Rb2NaYbBr6 [Fm-3m, #225] by r2SCAN+rVV10 -> absolute value of the spin moment μ_S at the Yb site (SOC included) 0.75 Bohr magnetons
Hf3NbV8 [R3m] by r2SCAN -> absolute value of the spin moment μ_S at the Nb site (SOC included) 0.17 Bohr magnetons, spin contribution to the total magnetic moment with SOC 2.46 μB per formula unit
TaCrSi [Pnma, #62] by r2SCAN -> absolute value of the spin moment μ_S at the Cr site (SOC included) 2.24 Bohr magnetons
WFe5 [P4/mmm, #123] by r2SCAN -> absolute value of the spin moment μ_S at the W site (SOC included) 0.32 Bohr magnetons, spin contribution to the total magnetic moment with SOC 11.74 μB per formula unit
Ra2GdNbO6 [Fm-3m, #225] by r2SCAN -> absolute value of the spin moment μ_S at the Gd site (SOC included) 6.81 Bohr magnetons, spin contribution to the total magnetic moment with SOC 6.97 μB per formula unit
AcCoNbO6 [C2, #5] by r2SCAN+U -> absolute value of the spin moment μ_S at the Co site (SOC included) 0.99 Bohr magnetons
Ba2AgOsO6 [I4/m, #87] by r2SCAN -> absolute value of the spin moment μ_S at the Os site (SOC included) 0.38 Bohr magnetons
NaTl3Np2Te6 [C2/m] by r2SCAN+rVV10 -> absolute value of the spin moment μ_S at the Np site (SOC included) 3.16 Bohr magnetons
Gd3Pt2Si4 [C2/m, #12] by r2SCAN -> absolute value of the spin moment μ_S at the Gd site (SOC included) 7.07 Bohr magnetons
Hf2TiTe4 [C2/m] by r2SCAN+rVV10 -> absolute value of the spin moment μ_S at the Ti site (SOC included) 1.20 Bohr magnetons
CaFe2CmO6 [P-1, #2] by r2SCAN+U -> size of the spin moment μ_S per curium atom with spin-orbit interaction included 6.18 Bohr magnetons
YAmV2O8 [I-4m2] by r2SCAN -> absolute value of the spin moment μ_S at the Am site (SOC included) 5.19 Bohr magnetons
K2AuCl4 [P4/mmm, #123] by r2SCAN+rVV10 -> absolute value of the spin moment μ_S at the Au site (SOC included) 0.41 Bohr magnetons
TlPuGe2Br8 [P-1] by r2SCAN+rVV10 -> absolute value of the spin moment μ_S at the Pu site (SOC included) 4.64 Bohr magnetons, spin contribution to the total magnetic moment with SOC 4.86 μB per formula unit
Eu2SI [R-3m, #166] by r2SCAN+rVV10 -> absolute value of the spin moment μ_S at the Eu site (SOC included) 6.84 Bohr magnetons
K4ScPu3S8 [R-3m, #166] by r2SCAN+rVV10 -> absolute value of the spin moment μ_S at the Pu site (SOC included) 4.54 Bohr magnetons, spin contribution to the total magnetic moment with SOC 14.54 μB per formula unit
BaHgNpBr6 [P312, #149] by r2SCAN+rVV10 -> absolute value of the spin moment μ_S at the Np site (SOC included) 2.86 Bohr magnetons, spin contribution to the total magnetic moment with SOC 2.88 μB per formula unit
Tl2Mn3F8 [C2/m, #12] by r2SCAN+U -> absolute value of the spin moment μ_S at the Mn site (SOC included) 4.25 Bohr magnetons, spin contribution to the total magnetic moment with SOC 14.99 μB per formula unit
NiPtNbO6 [P42nm, #102] by r2SCAN+U -> absolute value of the spin moment μ_S at the Ni site (SOC included) 1.71 Bohr magnetons, absolute value of the spin moment μ_S at the Pt site (SOC included) 0.19 Bohr magnetons, absolute value of the spin moment μ_S at the O site (SOC included) 0.11 Bohr magnetons, spin contribution to the total magnetic moment with SOC 2.67 μB per formula unit
Mg14MnBi [P-6m2, #187] by r2SCAN -> absolute value of the spin moment μ_S at the Mn site (SOC included) 4.23 Bohr magnetons
LaMn4Sb12 [Im-3] by r2SCAN -> absolute value of the spin moment μ_S at the Mn site (SOC included) 3.53 Bohr magnetons
EuPdPt [Imma] by r2SCAN -> absolute value of the spin moment μ_S at the Eu site (SOC included) 6.79 Bohr magnetons, spin contribution to the total magnetic moment with SOC 7.00 μB per formula unit
Pb4EuSb3O13 [Cm] by r2SCAN -> absolute value of the spin moment μ_S at the Eu site (SOC included) 5.90 Bohr magnetons, spin contribution to the total magnetic moment with SOC 5.98 μB per formula unit
YbCr2Al20 [Fd-3m] by r2SCAN -> absolute value of the spin moment μ_S at the Cr site (SOC included) 1.70 Bohr magnetons, spin contribution to the total magnetic moment with SOC 3.26 μB per formula unit
Rb2PaMoO6 [I4/mmm, #139] by r2SCAN -> absolute value of the spin moment μ_S at the Mo site (SOC included) 0.45 Bohr magnetons
U2In3Sn3 [Pmmm] by r2SCAN -> absolute value of the spin moment μ_S at the U site (SOC included) 2.33 Bohr magnetons
RbTl2VBr6 [R-3, #148] by r2SCAN+U+rVV10 -> absolute value of the spin moment μ_S at the V site (SOC included) 1.85 Bohr magnetons, spin contribution to the total magnetic moment with SOC 2.00 μB per formula unit
FePtSb4 [P2/m] by r2SCAN -> absolute value of the spin moment μ_S at the Fe site (SOC included) 1.57 Bohr magnetons
Cr2Pd4Pt3 [C2/m] by r2SCAN -> absolute value of the spin moment μ_S at the Cr site (SOC included) 3.20 Bohr magnetons
Cs7Fe4Te8 [Cc, #9] by r2SCAN+rVV10 -> absolute value of the spin moment μ_S at the Fe site (SOC included) 3.25 Bohr magnetons
CoPaON [P4/mmm] by r2SCAN -> absolute value of the spin moment μ_S at the Co site (SOC included) 1.85 Bohr magnetons, spin contribution to the total magnetic moment with SOC 0.17 μB per formula unit
CuPtO2 [Pmna, #53] by r2SCAN+U -> absolute value of the spin moment μ_S at the Cu site (SOC included) 0.63 Bohr magnetons